We ran r2SCAN+rVV10 on Na2PbHf2Te6 [C2/m] and found that its Vzz(Hf) is -3.67 ×10²¹ V/m², its hafnium electric field gradient (EFG) asymmetry parameter is 0.30, its absolute value of eQV_zz/h at the hafnium nucleus is 299 MHz and its Hf NQR frequency ν_NQR (highest line) is 63.5 MHz.
When RbLi2NbS4 [I-42m] is calculated with r2SCAN+rVV10, the Vzz(S) is -1.41 ×10²¹ V/m², the sulfur electric field gradient (EFG) asymmetry parameter is 0.14, the absolute value of eQV_zz/h at the sulfur nucleus is 2.36 MHz and the S NQR frequency ν_NQR (highest line) is 1.18 MHz.
When Ba3Sc2ZrO9 [P-3m1] is calculated with DFT-r2SCAN, the Vzz(Sc) is 0.03 ×10²¹ V/m², the Vzz(Zr) is -0.70 ×10²¹ V/m², the zirconium electric field gradient (EFG) asymmetry parameter is 0.00, the absolute value of eQV_zz/h at the zirconium nucleus is 2.96 MHz and the Zr NQR frequency ν_NQR (highest line) is 0.889 MHz.
We ran DFT-r2SCAN on Ti6GaC [R-3] and found that its Vzz(Ti) is -5.15 ×10²¹ V/m², its titanium electric field gradient (EFG) asymmetry parameter is 0.35, its absolute value of eQV_zz/h at the titanium nucleus is 30.8 MHz, its Ti NQR frequency ν_NQR (highest line) is 6.51 MHz, its Vzz(Ga) is 2.09 ×10²¹ V/m² and its gallium electric field gradient (EFG) asymmetry parameter is 0.00.